{"formula": "Nb6NiRu", "sg": "I4/mmm", "xc": "DFT-r2SCAN", "cell volume V [Å³]": 265.4, "number of atoms in the cell": 16}
{"formula": "CdZn2SSe2", "sg": "Imm2", "xc": "DFT-r2SCAN", "volume of the conventional unit cell (Z = 2) [Å³]": 282.6}
{"formula": "LiAsWO₆", "sg": "Imma", "xc": "PET-MAD-S 1.6+D3(BJ) (machine-learned potential)", "unit cell volume (Z = 4) [Å³]": 473.0, "volume per atom [Å³]": 13.14}
{"formula": "Ag₃Cu", "sg": "Pm3̄m", "xc": "PET-OMAD-S (machine-learned potential)", "volume of the conventional unit cell (4 atoms) [Å³]": 61.43}
{"formula": "Ba₃PtO₄", "sg": "I4/mmm", "xc": "HISS", "unit cell volume [Å³]": 287.2, "number of formula units Z": 2, "volume per atom [Å³]": 17.95}
{"formula": "L21 Ni₂CuSn", "xc": "DFT-PBEsol", "conventional cell volume [Å³]": 205.2, "number of atoms in the cell": 16}
{"formula": "Ba2Sc2Te5", "sg": "Pnma", "xc": "DFT-r2SCAN", "volume of the conventional unit cell [Å³]": 1216, "number of atoms in the cell": 36, "volume per atom [Å³]": 33.79}
{"formula": "CuPd₂F₆", "sg": "P2₁/c", "xc": "DFT-r2SCAN", "volume of the unit cell [Å³]": 236.2, "number of formula units Z": 2, "volume per atom [Å³]": 13.12}
{"formula": "NaBF4", "sg": "Cmcm", "xc": "DFT-PBE", "volume of the conventional unit cell [Å³]": 332.6, "number of formula units Z": 4}
{"formula": "Sn₄CdPbS₂Te₄", "sg": "Cm", "xc": "DFT-PBEsol", "volume of the conventional unit cell (24 atoms) [Å³]": 675.6}
{"formula": "Ti5WPt4", "sg": "P4/mmm", "xc": "DFT-PBEsol", "unit cell volume [Å³]": 153.6, "number of atoms in the cell": 10}
{"formula": "Y₂Mn₂Ga", "sg": "Cmmm", "xc": "DFT-HSE06", "cell volume V [Å³]": 194.2, "number of formula units Z": 2, "volume per atom [Å³]": 19.42}